Computed values

MS1 run on rhombohedral Sc2BiSe (R3m, No. 160) finished: volume of the conventional unit cell (hexagonal axes, Z = 3) = 285.5 Å³
PET-MAD-S 1.6 (machine-learned potential) run on Si5C (I-4m2) finished: volume of the conventional unit cell (12 atoms) = 196.7 Å³, volume per atom = 16.39 Å³
r²SCAN+rVV10 run on AlB2-type ErSi2 finished: volume of the conventional unit cell = 54.99 Å³, number of atoms in the cell = 3
r²SCAN run on rhombohedral AgBiIn4S8 (R3m, No. 160) finished: volume of the conventional unit cell (hexagonal axes, 42 atoms) = 1007 Å³, volume per atom = 23.98 Å³
MACE-MPA-0 (machine-learned potential) run on orthorhombic Sr2AgGa (Amm2, No. 38) (remark: doubtful: it relaxed to a cell whose proportions differ from the given one's by over 8%) finished: volume of the conventional unit cell (8 atoms) = 252.9 Å³
PBEsol run on tetragonal SrReSi (P4/nmm, No. 129) finished: volume of the conventional unit cell (6 atoms) = 138.4 Å³
MACE-MPA-0 (machine-learned potential) run on monoclinic K2S5 (C2/m, No. 12) finished: volume of the conventional unit cell = 372.9 Å³, number of formula units Z = 2, volume per atom = 26.64 Å³
HSE06 run on orthorhombic Nb2TaTiSi2 (Immm, No. 71) finished: volume of the conventional unit cell (Z = 2) = 192.3 Å³
r²SCAN run on Zr4CuPd3Al4 (P2/m) finished: volume of the conventional unit cell (Z = 1) = 203.3 Å³, volume per atom = 16.94 Å³
r²SCAN+rVV10 run on trigonal MnCoSi (P-3m1, No. 164) finished: volume of the conventional unit cell (6 atoms) = 64.86 Å³, volume per atom = 10.81 Å³
PET-OMAD-S (machine-learned potential) run on tetragonal Bi (P4/nmm, No. 129) (remark: doubtful) finished: volume of the conventional unit cell = 66.66 Å³, number of atoms in the cell = 2, volume per atom = 33.33 Å³
PBE run on rhombohedral BaCdF2Cl2 (R-3m, No. 166) finished: volume of the conventional unit cell (hexagonal axes, 18 atoms) = 464.2 Å³